When InMnSn [P4/nmm] is calculated with DFT-r2SCAN, the density of states within about 0.4 eV of the Fermi energy is 0.405 states/eV per atom, the spin polarization near E$_{F}$ is -28.45 % and the max. atomic spin moment m$_{s}$ is 3.959 Bohr magnetons.

When Fe$_{3}$Si$_{4}$ [C2/m] (NSP calculation) is calculated with BEEF-vdW, the density of states within about 0.4 eV of the Fermi energy is 0.927 states/eV per atom and the energy difference E − E(FM start) is 46.10 meV per Fe atom.

We ran r²SCAN+SOC on TaNb$_{5}$Ir$_{2}$ [P$\bar{4}$m2] and found that its density of states within about 0.4 eV of the Fermi energy is 0.648 states/eV per atom.

We ran DFT (LDA) on the neutral point defect Te$_{Ti}$ in MoTiTe$_{4}$ [P$\bar{6}$m2] (cell size N$_{atoms}$ = 24) and found that its density of states within about 0.4 eV of the Fermi energy is 0.359 states/eV per atom.